Computed values

With PBEsol, harmonic, we obtain for KLiHfTe3 (space group Cmcm) a lowest Γ-point optical phonon frequency (PBEsol, negative if imaginary) of 29 cm⁻¹, a PBEsol maximum zone-center phonon frequency without the nonanalytic term of 384 cm⁻¹, a lowest phonon frequency at cell-doubling q-points (PBEsol, negative if imaginary) of 16 cm⁻¹, a PBEsol frequency of the most unstable phonon mode (negative, or 0 if no mode is unstable) of 0 cm⁻¹, an upper edge of the PBEsol phonon spectrum of 387 cm⁻¹ and a PBEsol mean phonon frequency ⟨ω⟩ of 137 cm⁻¹.

Calculations on GePbC2 (space group P-4m2) with PET-MAD-S 1.6+D3(BJ) (machine-learned potential) yield a lowest zone-center optical phonon frequency (negative if imaginary) of 137.2 cm⁻¹, an orientation-averaged phonon thermal conductivity at 300 K of 78.56 W m-1 K-1, an in-plane (⊥ c) lattice thermal conductivity at 300 K of 89.99 W m-1 K-1, a lattice thermal conductivity in the c direction at 300 K of 55.71 W m-1 K-1 and an average lattice thermal conductivity of the isotopically pure crystal at 300 K of 99.30 W m-1 K-1.

With SevenNet-l3i5 (machine-learned potential), we obtain for tetragonal NbSe2F (space group P4/mmm, tetragonal) a B0 of 75 GPa.

With r2SCAN+rVV10, from the optical spectrum, we obtain for BaBiPo8 (space group R-3m) a plasma frequency ωp of the free electrons of 2.72 eV.